formula & space group & theory & result \\
\hline
Pt$_6$AlSn & P4/mmm & r²SCAN & single-crystal elastic constant C11 325 GPa; single-crystal elastic constant C12 193 GPa; single-crystal elastic constant C13 184 GPa; single-crystal elastic constant C33 322 GPa; single-crystal elastic constant C44 88.2 GPa; single-crystal elastic constant C66 95.3 GPa \\
Sc$_3$RhInGa$_2$Ge$_2$ & Amm2 & r²SCAN & single-crystal elastic constant C44 57.3 GPa; single-crystal elastic constant C55 80.2 GPa; single-crystal elastic constant C66 83.8 GPa \\
Co$_2$Ta$_9$S$_6$ & P$\bar{6}$2m & r²SCAN & single-crystal elastic constant C11 198 GPa; single-crystal elastic constant C12 100 GPa; single-crystal elastic constant C13 104 GPa; single-crystal elastic constant C33 238 GPa; single-crystal elastic constant C44 74.2 GPa \\
AgC$_5$O$_3$NH$_4$S & C2 & r2SCAN+rVV10 & single-crystal elastic constant C46 -1.7 GPa \\
Ca$_2$IrSn$_2$ & C2/m & r²SCAN & single-crystal elastic constant C11 94.5 GPa; single-crystal elastic constant C12 38.2 GPa; single-crystal elastic constant C13 40.3 GPa; single-crystal elastic constant C22 104 GPa; single-crystal elastic constant C23 49.7 GPa; single-crystal elastic constant C33 99.0 GPa \\
C10H10Br8N2Sn & P-1 & r2SCAN+rVV10 & single-crystal elastic constant C45 0.4 GPa; single-crystal elastic constant C46 -0.4 GPa; single-crystal elastic constant C56 -0.6 GPa \\
La$_2$Pd$_4$Zn$_5$ & Fmmm & r²SCAN & single-crystal elastic constant C11 138 GPa; single-crystal elastic constant C12 74.7 GPa; single-crystal elastic constant C13 87.6 GPa; single-crystal elastic constant C22 123 GPa; single-crystal elastic constant C23 85.1 GPa; single-crystal elastic constant C33 147 GPa \\
Zr$_2$Pd$_9$Cu & P4/mmm & r²SCAN & single-crystal elastic constant C11 231 GPa; single-crystal elastic constant C12 152 GPa; single-crystal elastic constant C13 150 GPa; single-crystal elastic constant C33 225 GPa; single-crystal elastic constant C44 95.9 GPa; single-crystal elastic constant C66 89.8 GPa \\
C11H10N2O4 & P-1 & r2SCAN+rVV10 & single-crystal elastic constant C45 2.0 GPa; single-crystal elastic constant C46 0.6 GPa; single-crystal elastic constant C56 0.3 GPa \\
YWN$_3$ & P2$_1$/m & r²SCAN & single-crystal elastic constant C11 222 GPa; single-crystal elastic constant C12 66.3 GPa; single-crystal elastic constant C13 27.3 GPa; single-crystal elastic constant C22 188 GPa; single-crystal elastic constant C23 88.3 GPa; single-crystal elastic constant C33 204 GPa \\
CuGeO3 & P21/c & r²SCAN & single-crystal elastic constant C46 -4.5 GPa \\
IrP$_2$ & P2$_1$/c & r²SCAN & single-crystal elastic constant C46 -32.1 GPa \\